Simulation summary

At the r²SCAN+U level, F7K2Ni2Rb [I4/mmm, tetragonal] shows an electron DOS effective mass of 8.2 m_0, a conduction-band effective DOS at room temperature of 5.9e+20 per cm³, an energy separation to the next conduction band of the same spin of 0.00 eV, a mh* of 35 m_0, a valence band DOS mass of 27 m_0 and an effective valence band density of states (300 K) of 3.6e+21 per cm³. According to PBEsol+DMFT, a neutral missing nitrogen atom (Va_N) (site 1 of 6) in N6TiVW4 [Pm, monoclinic] (24-site supercell) has a largest lasting magnetic moment of any d shell in the paramagnetic regime of 0.221 Bohr magnetons and a maximum instantaneous local moment of a d shell of 1.754 Bohr magnetons. At the r²SCAN+SOC level, n-type carriers in CsLaS2 [R-3m, rhombohedral] shows a (PF/τ)_max (300 K) of 11 ×10¹⁰ W/(m K² s), a (PF/τ)_max (600 K) of 31 ×10¹⁰ W/(m K² s) and a (PF/τ)_max (900 K) of 53 ×10¹⁰ W/(m K² s). At the r²SCAN level, Ag3Pd6V [P2_1/m, monoclinic] shows an electronic density of states at the Fermi level N(EF) of 0.67 per eV per atom. At the r²SCAN+rVV10 level, Cl5InPu [C2/c, monoclinic] shows a magnetization M of 0.57 μB per atom. At the r²SCAN+rVV10 with HSE06 band edges level, a film of HfZrO4(001) [P2_1] [ferroelectric hafnia (100)] on SiO2(001) [P4_12_12] shows a valence-band edge of HfZrO4 above that of SiO2 of 1.61 eV and a conduction-band edge of HfZrO4 above that of SiO2 of -0.23 eV. At the r²SCAN level, Y2FeAgC [P4/mmm] shows an electric field gradient Vzz at Y of -16.8 ×10²¹ V/m², an EFG asymmetry parameter η at the Y site of 0.18, an electric field gradient Vzz at Fe of -12.9 ×10²¹ V/m², an EFG asymmetry parameter η at the Fe site of 0.00, an electric field gradient Vzz at Ag of -0.72 ×10²¹ V/m² and an EFG asymmetry parameter η at the Ag site of 0.00. According to r²SCAN, Ti5Ge3N [P63/mcm] has a Re εr at 633 nm wavelength of 4.6 and an imaginary dielectric function ε2(633 nm) of 19.